formula  space group  theory  result
hafnium molybdenum titanium oxide Hf2Mo2TiO10  R3m  CHGNet 0.3.0 (machine-learned potential)  unit cell volume (hexagonal axes, Z = 3) 472.3 Å³; volume per atom 10.50 Å³
GeSi7  Cm  GFN1-xTB (tight binding)  conventional cell volume 356.3 Å³; number of formula units Z 2; volume per atom 22.27 Å³
Sb4Se3  R-3m  optPBE-vdW  unit cell volume (hexagonal axes) 625.4 Å³; number of formula units Z 3; volume per atom 29.78 Å³
Pb4S2TeSe  Fmm2  r²SCAN  volume of the unit cell 967.1 Å³; number of formula units Z 4
La-Pd-Al compound LaPd4Al3  C2/m  PET-OMat-S (machine-learned potential)  cell volume V 287.8 Å³; number of formula units Z 2
Cu2Ni3O8Te2  R-3m  r2SCAN+U  conventional cell volume (hexagonal axes, Z = 3) 657.0 Å³; volume per atom 14.60 Å³
Ta2Ru4ZnSi  P4/mmm  r2SCAN+rVV10  unit cell volume 113.0 Å³; number of formula units Z 1
kotulskite (palladium monotelluride)  -  r2SCAN+rVV10  conventional cell volume 85.72 Å³; number of atoms in the cell 4
ordered Rh3As1.5P0.5  Fmm2  PBEsol  unit cell volume 590.2 Å³; number of atoms in the cell 40
NaCaCoH6  F-43m  HSE06  volume of the unit cell (Z = 4) 337.1 Å³; volume per atom 9.363 Å³
TiRu5Si4  P4/mmm  HSE06  cell volume 126.1 Å³; number of formula units Z 1; volume per atom 12.61 Å³
In3PSbAs  Pmm2  r2SCAN+D3(BJ)  cell volume V (12 atoms) 349.8 Å³
potassium lanthanum gold selenide K2LaAu2Se2  R-3m  r²SCAN  unit cell volume (hexagonal axes, 21 atoms) 649.3 Å³; volume per atom 30.92 Å³
RhBO3  R-3c  PBE0  volume of the unit cell (hexagonal axes) 267.0 Å³; number of formula units Z 6; volume per atom 8.900 Å³
Mn4SnSe8  F-43m  r²SCAN  cell volume V (52 atoms) 1227 Å³
rutile tungsten dioxide  P4_2/mnm  PBEsol  unit cell volume (Z = 2) 66.08 Å³
indium germanide InGe2  Cmcm  r²SCAN  conventional cell volume (Z = 52) 3771 Å³
PbCaB4C4  I422  PBE  cell volume (Z = 2) 234.2 Å³
samarium cobalt boride SmCo4B4  P4_2/n  r²SCAN  cell volume V (Z = 2) 183.6 Å³
Ga2Cs2SeTe3  C2  PBE0+SOC  unit cell volume 617.8 Å³; number of formula units Z 2
Ga4B2N3As3  Cm  PET-MAD-S 1.6 (machine-learned potential)  volume of the unit cell (Z = 2) 357.5 Å³; volume per atom 14.90 Å³
rhodium zirconium telluride Rh2Zr4Te13  C2/m  r2SCAN+rVV10  unit cell volume 1123 Å³; number of atoms in the cell 38
NpB2O6  C2  r2SCAN+rVV10  unit-cell volume (18 atoms) 224.1 Å³
CoNi3Cu2  P2/m  EAM (force field)  unit-cell volume (6 atoms) 67.39 Å³